Simulation summary

When Sc6BiSbPS3 (space group C2) is calculated with DFT-HSE06, the formation energy from the elements is -1.57 eV atom⁻¹. We ran DFT-r2SCAN on rhombohedral Ti4VMoC3N3 (space group R3m, No. 160) and found that its formation energy from the elements is -1.27 eV atom⁻¹. We ran DFT (LDA) on monoclinic InGa5Se5S (space group Cm, No. 8) (remark: doubtful: it includes the strain energy of another functional's geometry) and found that its formation energy from the elements is -0.56 eV atom⁻¹. When monoclinic Ba3CaIr2O9 (barium calcium iridium oxide) (space group C2/c, No. 15) is calculated with DFT-r2SCAN, the formation energy from the elements is -2.20 eV atom⁻¹. When monoclinic Cs2Hg2P2Se6 (space group C2/m, No. 12) is calculated with r2SCAN+rVV10, the formation energy from the elements is -0.56 eV atom⁻¹. We ran DFT-r2SCAN on orthorhombic Y3Te4 (yttrium telluride) (space group Cmmm, No. 65) and found that its formation energy from the elements is -1.68 eV atom⁻¹. When monoclinic Ti-Ni-Rh compound Ti4Ni3Rh2 (space group C2/m, No. 12) is calculated with DFT-r2SCAN, the formation energy from the elements is -0.52 eV atom⁻¹. When monoclinic Ca2IrGaO6 (calcium iridium gallium oxide) (space group C2/m, No. 12) is calculated with r2SCAN+rVV10 (remark: doubtful: it includes the strain energy of another functional's geometry), the formation energy from the elements is -2.22 eV atom⁻¹. When orthorhombic MnTiO4 (manganese titanium oxide) (space group Cmmm, No. 65) is calculated with r2SCAN+U, the formation energy from the elements is -2.56 eV atom⁻¹. We ran DFT-r2SCAN on monoclinic Ba2O(SeO4) (space group P21/c, No. 14) and found that its formation energy from the elements is -2.10 eV atom⁻¹. When orthorhombic CaPdSi2 (calcium palladium silicide) (space group Immm, No. 71) is calculated with DFT-r2SCAN, the formation energy from the elements is -0.62 eV atom⁻¹. When CmPoCl (space group Pnma) is calculated with r2SCAN+rVV10, the formation energy from the elements is -1.85 eV atom⁻¹. We ran DFT-r2SCAN on rhombohedral BeCd3S2Te2 (space group R3m, No. 160) and found that its formation energy from the elements is -0.65 eV atom⁻¹. When monoclinic ZnSnPSb (space group Cc, No. 9) is calculated with vdW-DF-cx (remark: doubtful: it includes the strain energy of another functional's geometry), the formation energy from the elements is -0.07 eV atom⁻¹. We ran BEEF-vdW on NiPSe (space group P3m1) and found that its formation energy from the elements is -0.08 eV atom⁻¹. We ran DFT-r2SCAN on a chemically disordered alloy of Hf0.5Sc0.5Ge2 (space group Cmcm, No. 63) and found that its formation energy from the elements is -0.54 eV atom⁻¹. We ran DFT-r2SCAN on Na3Al(SO4)3 (space group R-3) and found that its formation energy from the elements is -2.00 eV atom⁻¹. We ran DFT-r2SCAN on hexagonal Ca2Ni12As7 (calcium nickel arsenide) (space group P-6, No. 174) and found that its formation energy from the elements is -0.49 eV atom⁻¹. We ran DFT (LDA) on Ce2Pt4ZnAl3 (space group P-4m2) (remark: doubtful: it includes the strain energy of another functional's geometry) and found that its formation energy from the elements is -0.93 eV atom⁻¹. We ran DFT-PBEsol on rhombohedral Ti2V2C3N (space group R-3m, No. 166) and found that its formation energy from the elements is -1.00 eV atom⁻¹. When orthorhombic Sr-Ca-Mg compound Sr5CaMg6 (space group Immm, No. 71) is calculated with DFT-r2SCAN, the formation energy from the elements is -0.05 eV atom⁻¹. We ran DFT-HSE06 on Ge4Se3S (space group Pmn21) and found that its formation energy from the elements is -0.16 eV atom⁻¹. When hexagonal Sc-Sn-Bi compound Sc10Sn3Bi3 (space group P-62m, No. 189) is calculated with DFT-r2SCAN, the formation energy from the elements is -0.73 eV atom⁻¹. Experimentally, WCl4 (C2/m) has a formation enthalpy of -443 kJ/mol (298 K). We ran r2SCAN, corrected for spin-orbit coupling on monoclinic tungsten tetrachloride (WCl4) (space group C2/m, No. 12) and found that its formation energy from the elements is -1.04 eV atom⁻¹. When SrPdAuAsSb (space group P4/nmm) is calculated with optB88-vdW, the formation energy from the elements is -0.65 eV atom⁻¹. When Pr3NbO7 (space group Cmcm) is calculated with DFT-r2SCAN, the formation energy from the elements is -3.47 eV atom⁻¹. We ran PET-OMat-S (machine-learned potential) on cubic Sr-Pt-Al compound SrPtAl (space group P213, No. 198) and found that its formation energy from the elements is -0.85 eV atom⁻¹. We ran DFT-r2SCAN on V2S3 (space group P-1) and found that its formation energy from the elements is -1.22 eV atom⁻¹. When tetragonal Mg-Hf-Zn-Cd compound MgHfZnCd (space group I4/mmm, No. 139) is calculated with DFT-r2SCAN, the formation energy from the elements is -0.11 eV atom⁻¹. When tetragonal RbZn4As2P (space group P4/mmm, No. 123) is calculated with DFT-r2SCAN, the formation energy from the elements is -0.40 eV atom⁻¹. We ran PET-OMAD-S (machine-learned potential) on Pb3ZnSe2Te2 (space group Pmm2) and found that its formation energy from the elements is -0.39 eV atom⁻¹. We ran r2SCAN+rVV10 on Au2GaBr6 (space group C2/c) and found that its formation energy from the elements is -0.39 eV atom⁻¹.